| Formula | Space group | Case | Method | Volume [Å³/atom] |
|---|---|---|---|---|
| LuGa<sub>2</sub>Al<sub>4</sub>P<sub>7</sub> | Imm2, #44 | at a pressure of 1 GPa | GGA-PBEsol | 21.2 |
| Co<sub>3</sub>In<sub>2</sub> | P4/mmm, #123 | - | MACE-MPA-0 (machine-learned potential) | 14.5 |
| Pb<sub>4</sub>SnSe<sub>2</sub>Te<sub>3</sub> | Imm2, #44 | - | PET-OMAD-S (machine-learned potential) | 31.1 |
| Au4Cd | I4/m | - | r²SCAN | 17.9 |